formula; functional; result
InAlN (37.5% In)/InGaN (18.75% In) heterojunction on GaN(0001); HSE06 with spin–orbit coupling; "calculated band gap of the first layer 2.795 eV; calculated band gap of the second layer 2.385 eV"
SiGe (56.25% Ge)/Si0.28125Ge0.59375Sn0.125 heterojunction on Si0.25Ge0.75(110); HSE06 with spin–orbit coupling; calculated band gap of the first layer 0.958 eV
YGa0.75Lu0.25O3/La0.5Y0.5ScO3 heterojunction on SrTiO3(001); a dielectric-dependent hybrid with spin–orbit coupling; "calculated band gap of the first layer 6.089 eV; calculated band gap of the second layer 6.366 eV"
Si0.5Ge0.5/Si0.90625Sn0.09375 on Ge(001); HSE06 with spin–orbit coupling; calculated band gap of the first layer 0.668 eV